Computed values

revPBE0 predicts that MgCu2GeSe4 (I-42m) (+3% uniaxial strain along [001]) has a theoretical direct band gap of 1.832 eV. r²SCAN gives Ca2TiSnO6 (P21/c) a ΔH_f of -2.96 eV per atom. r2SCAN+rVV10 and r2SCAN predicts that UH4C8O6 (P-1) has a Fröhlich electron-phonon coupling parameter for holes of 2.61, a hole polaron binding energy of 167 meV, a hole-polaron mass m_pol of 5.6 m_0 and an average longitudinal optical (LO) phonon energy of 61 meV. rMGGAC gives BaTl2S2Se2 (Cccm) a theoretical direct band gap of 2.095 eV. GGA-PBEsol predicts that CaLa2Ir (R3m) (at 2 GPa) has a density of states N(E) averaged over approximately E_F ± 0.2 eV of 1.103 states/eV per atom and a Fermi velocity averaged over the Fermi surface of 2.796 10⁵ m/s. r2SCAN+rVV10 predicts that BaAu2AsSe4 (I222) has a visible light transmission (VLT) through a 10 nm film of 47 %, a spectral width of the indefinite-permittivity range of 0.01 eV and an interband ε_2 averaged over 800–2500 nm of 2.8. PBEsol+U+SOC predicts that a 2D sheet of CrAlSe3 (P21/m) (1L nanosheet) has a surface ionization potential of 5.63 eV. r2SCAN shifted to the HSE06 gap predicts that RbLi2H3 (I4/mmm) has a direct-transition absorption onset at α = 1 × 10⁴ cm⁻¹ of 5.14 eV, a theoretical absorption threshold measured from the band-gap energy of 1.38 eV, a direct-transition absorption onset at α = 10 × 10⁴ cm⁻¹ of 5.22 eV, an α_dir(589 nm) of 0.00 per μm and a limiting efficiency of a 0.5-micrometre-thick solar cell based on the direct absorption spectrum of 0.0 %. r2SCAN+rVV10 gives PHF4 (P21/c) a ΔH_f of -2.28 eV per atom. rev-vdW-DF2 predicts that PdSiS3 (Pmma) has a calculated density of 3.72 g/cm3 and a signed distance to the hull of all other phases (positive above) of 20 meV atom⁻¹. r²SCAN gives Cu2Au2Si (Fmm2) an average net Bader charge per Cu atom of 0.20 e, an average net Bader charge per Au atom of -0.48 e and an average net Bader charge per Si atom of 0.56 e. r²SCAN predicts that Fr2AgGaF6 (Fm-3m) (under biaxial strain of +1.5% in the (111) plane) has a theoretical energy band gap of 3.36 eV. r2SCAN with spin–orbit coupling gives Ge2TeSe (Pmc21) (remark: The undoped crystal's own electrons and holes change the coefficient by 10 μV/K or more up to 10¹⁹ per cm³ at 600 K and up to 10²⁰ at 900 K, and the second set's often at heavier doping and lower temperature too. Those values hang on the gap, and on giving electrons and holes the same relaxation time. r2SCAN usually makes a gap too narrow. HSE06 gives these bands a gap of 0.36 eV) an undoped thermopower S at 600 K with relaxation time inversely proportional to the DOS of -44 μV K⁻¹ and an undoped thermopower S at 900 K with relaxation time inversely proportional to the DOS of -45 μV K⁻¹. HSE06 predicts that the Hf_Si–Zr_Si center in low quartz (SiO2) (remark: shallow levels aren't counted) has a highest stable q of 1 e and a lowest stable charge state of -1 e. HSE06 with spin–orbit coupling gives electron carriers in ZnO2 (Pa-3) a (S²σ/τ)_max at T = 300 K of 46 ×10¹⁰ W/(m K² s), a (S²σ/τ)_max at T = 600 K of 69 ×10¹⁰ W/(m K² s) and a (S²σ/τ)_max at T = 900 K of 84 ×10¹⁰ W/(m K² s). r²SCAN gives CuHgS2 (I-42d) a K_0 of 73 GPa. r2SCAN with spin–orbit coupling gives PbSe (Cmcm) (remark: The undoped crystal's own electrons and holes change the coefficient by 10 μV/K or more up to 10¹⁹ per cm³ at 900 K, and the second set's often at heavier doping and lower temperature too. Those values hang on the gap, and on giving electrons and holes the same relaxation time. r2SCAN usually makes a gap too narrow. HSE06 gives these bands a gap of 0.88 eV) an undoped thermopower at 600 K with ∇T along a of 444 μV K⁻¹, an undoped thermopower at 900 K with ∇T along a of 324 μV K⁻¹, an intrinsic b-axis thermopower at 600 K of -736 μV K⁻¹, an intrinsic b-axis thermopower at 900 K of -576 μV K⁻¹, an intrinsic Seebeck coefficient along the c axis at 600 K of 88 μV K⁻¹ and an intrinsic Seebeck coefficient along the c axis at 900 K of 86 μV K⁻¹. r²SCAN gives HoAsSe (Pnma) a lattice vibrational free energy at 50 K of 25 meV atom⁻¹, a lattice vibrational free energy at 100 K of 20 meV atom⁻¹, a lattice vibrational free energy at 200 K of -2 meV atom⁻¹, a lattice vibrational free energy at 298 K of -35 meV atom⁻¹, a lattice vibrational free energy at 600 K of -182 meV atom⁻¹ and a lattice vibrational free energy at 1000 K of -436 meV atom⁻¹. r²SCAN gives TiSi2O6 (C2) (remark: without LO-TO splitting) a maximum zone-center phonon frequency (no LO-TO splitting) of 1109 cm^-1. HSE06 with spin–orbit coupling predicts that the GaAsP (P content 6.25%)–Al0.5625Ga0.4375As0.9375P0.0625 heterointerface on GaAs(001) has a CBO (Al0.5625Ga0.4375As0.9375P0.0625 − GaAs0.9375P0.0625) of 0.267 eV, a VBO (GaAs0.9375P0.0625 − Al0.5625Ga0.4375As0.9375P0.0625) of 0.335 eV, a theoretical band gap E_g of GaAs0.9375P0.0625 of 1.35 eV and a theoretical band gap E_g of Al0.5625Ga0.4375As0.9375P0.0625 of 1.96 eV. r2SCAN+rVV10 predicts that CaBrCl (P3m1) has an average net Bader charge per Ca atom of 1.58 e, an average net Bader charge per Br atom of -0.77 e and an average net Bader charge per Cl atom of -0.81 e. DD-PBE0 predicts that SrLa2SnO6 (R3) (biaxially strained by +2% in the (0001) plane, cell otherwise fixed) has a theoretical direct band gap of 5.628 eV. r²SCAN gives Na3CuTi2S6 (C2/m) a distance to the convex hull of 57 meV atom⁻¹, an E_coh of 4.17 eV per atom and a calculated density of 3.18 g/cm3. r²SCAN predicts that SrCaVMoO6 (P21) has a shear modulus of 93 GPa and an elastic modulus (E) of 237 GPa.